Computed values

MoAs2 [C2/m], C2 starting geometry by DFT-PBEsol => lowest optical-branch frequency at the BZ center (negative for an imaginary mode) 138.5 1/cm, α_V/3 (300 K) 7.812 ppm/K, Grüneisen parameter at 300 K 1.556, C_p at 300 K 70.86 J/(mol K), S at 298.15 K 87.54 J/(mol K)
B5N3P2 [Imm2] by DFT-r2SCAN => lowest optical-branch frequency at the BZ center (negative for an imaginary mode) 289.0 1/cm, α_V/3 (300 K) 3.246 ppm/K, Grüneisen parameter at 300 K 0.992, C_p at 300 K 118.1 J/(mol K), S at 298.15 K 65.56 J/(mol K)
B19 MoRh [Pmma] by DFT-PBEsol => lowest optical-branch frequency at the BZ center (negative for an imaginary mode) 79.44 1/cm, α_V/3 (300 K) 6.821 ppm/K, Grüneisen parameter at 300 K 2.174, C_p at 300 K 48.44 J/(mol K), S at 298.15 K 60.72 J/(mol K)
half-Heusler TiIrAs [F-43m] by DFT-r2SCAN => lowest optical-branch frequency at the BZ center (negative for an imaginary mode) 201.4 1/cm, α_V/3 (300 K) 6.503 ppm/K, Grüneisen parameter at 300 K 1.636, C_p at 300 K 69.45 J/(mol K), S at 298.15 K 87.36 J/(mol K)
Ba2RhVO6 [Fm-3m] by PET-OMAD-S (machine-learned potential) => lowest optical-branch frequency at the BZ center (negative for an imaginary mode) 132.9 1/cm, α_V/3 (300 K) 11.50 ppm/K, Grüneisen parameter at 300 K 2.197, C_p at 300 K 208.2 J/(mol K), S at 298.15 K 215.1 J/(mol K)
LaTeF [P4/nmm] by DFT-r2SCAN => lowest optical-branch frequency at the BZ center (negative for an imaginary mode) 71.52 1/cm, α_V/3 (300 K) 17.21 ppm/K, α_⊥c(300 K) 17.13 ppm/K, linear expansion coefficient α_∥c at 300 K 17.39 ppm/K, Grüneisen parameter at 300 K 2.180, C_p at 300 K 73.92 J/(mol K)
CuAu-ordered CuGaSe2 by DFT-PBEsol => lowest optical-branch frequency at the BZ center (negative for an imaginary mode) 62.98 1/cm, α_V/3 (300 K) 7.804 ppm/K, Grüneisen parameter at 300 K 0.899, C_p at 300 K 95.04 J/(mol K), S at 298.15 K 144.76 J/(mol K) [lab value: CuGaSe2 (chalcopyrite, I-42d): linear thermal expansion coefficient 5 10⁻⁶/K (along c)]
Sc6Sn2N [Fm-3m] by DFT-r2SCAN => lowest optical-branch frequency at the BZ center (negative for an imaginary mode) 107.2 1/cm, α_V/3 (300 K) 10.79 ppm/K, Grüneisen parameter at 300 K 1.432, C_p at 300 K 215.91 J/(mol K), S at 298.15 K 281.52 J/(mol K)